Formula  Symmetry  Case  Method  Result
YSc2B6  P6/mmm  partner: Mg(0001), face: (1 1 0)  r2SCAN  r2SCAN work of adhesion to Mg(0001) 1.82 J/m^2; r2SCAN wetting ratio with Mg(0001) 1.49; interface energy γ_int with the (0001) face of magnesium from r²SCAN 1.46 J/m^2
TlZnZr6  Pm-3, cubic  partner: Mg(0001)  r2SCAN  r2SCAN work of adhesion to Mg(0001) 1.94 J/m^2; r2SCAN wetting ratio with Mg(0001) 1.585